Calculated properties

Q: What does PBEsol give for AuAgMg2 intermetallic in Fm-3m?
A: The volume of the conventional unit cell (Z = 4) is 277.9 Å³ and the volume per atom is 17.37 Å³.

Q: What does r2SCAN+D3(BJ) give for TiMoZrS3Se3 in R3?
A: The volume of the conventional unit cell (hexagonal axes, 27 atoms) is 577.1 Å³.

Task: estimate the PET-OMat-S (machine-learned potential) result for K2PtC2 (potassium platinum carbide) in P-3m1.
Answer: volume of the conventional unit cell (5 atoms) 122.9 Å³ and volume per atom 24.59 Å³

Q: What does r²SCAN give for BaPtGa2 intermetallic in Cmcm?
A: The volume of the conventional unit cell is 380.2 Å³, the number of formula units Z is 4 and the volume per atom is 23.76 Å³.